According to r2SCAN, Y2ZnGeO6 (space group Cc) has a total magnetic moment of 0.00 μB/formula unit.
At the HSE06 level, PdCo2RhO6 (space group R3) shows a net moment per formula unit of 3.0 μB.